Simulation summary

## ZrRh4Zn2Ge (P4/mmm, no. 123)
r²SCAN results
occupation n_4d per Zr atom: 3.0
band center ε_4d − EF of occupied Zr states: -3.35 eV
occupation n_4d per Rh atom: 8.5
band center ε_4d − EF of occupied Rh states: -2.98 eV
occupation n_3d per Zn atom: 10
band center ε_3d − EF of occupied Zn states: -7.58 eV

## AcVOSe2 (C2/m, no. 12)
HSE06 results
theoretical Eg: 0.68 eV

## Mg6Rh5 (Immm, no. 71)
r²SCAN results
theoretical Eg: 0.00 eV

## a-Si0.05Te0.77Se0.18
r²SCAN with HSE06's shift results
remark: a learned potential made the glass
refractive index at 1550 nm: 4.460

## CaMg3Cd2Bi4 (C2/m, no. 12)
r²SCAN+rVV10 results
cell volume per atom: 28.9 A^3/atom

## Li6TeO6 (R-3, no. 148), conduction electrons
HSE06 + SOC results
maximum power factor per unit relaxation time (PF/τ) at room temperature: 3.1 ×10¹⁰ W/(m K² s)
maximum power factor per unit relaxation time (PF/τ) at 600 K: 8.7 ×10¹⁰ W/(m K² s)
maximum power factor per unit relaxation time (PF/τ) at 900 K: 15 ×10¹⁰ W/(m K² s)

## NbVO4 (C2221)
r²SCAN+U results
occupation n_4d per Nb atom: 2.5
band center ε_4d − E_VBM of occupied Nb states: -6.21 eV
occupation n_3d per V atom: 3.1
band center ε_3d − E_VBM of occupied V states: -2.56 eV
occupation n_2p per O atom: 4.9
band center ε_2p − E_VBM of occupied O states: -4.72 eV

## BaCa2In6O12 (P-6, no. 174)
HSE06 results
clamped-ion dielectric permittivity ε(∞): 4.02
index of refraction: 2.00
birefringence: 0.028
normal-incidence reflectivity from ε∞: 0.112
electronic polarizability volume: 33.1 Å³ per formula unit

## MgCuAl (Cmcm, no. 63)
r²SCAN results
Vzz at the Mg nucleus: -0.76 ×10²¹ V/m²
asymmetry parameter η of the Mg EFG tensor: 0.25
absolute value of the nuclear quadrupole coupling constant of magnesium: 3.63 MHz
highest ν_NQR(Mg): 1.08 MHz
Vzz at the Cu nucleus: -1.03 ×10²¹ V/m²
asymmetry parameter η of the Cu EFG tensor: 0.14

## C3H6N7NaO2 (C2/c)
r²SCAN+rVV10 shifted to the HSE06 gap results
n(0): 1.65
clamped-ion dielectric permittivity ε(∞): 2.73
refractive index at 589 nm: 1.68
zero-frequency electronic birefringence Δn(0): 0.361
birefringence Δn at 589 nm: 0.388
Abbe number Vd: 37

## TlHSO4 (P21/m, no. 11)
r²SCAN results
E_hull: 12 meV/atom
atomisation energy per atom: 3.98 eV per atom
density: 5.00 g/cc
formation enthalpy with spin-orbit coupling: -1.277 eV per atom

## yaroshevskite (Cu9V4O18Cl2)
HSE06 results
theoretical minimum vertical gap between the valence and conduction bands: 2.74 eV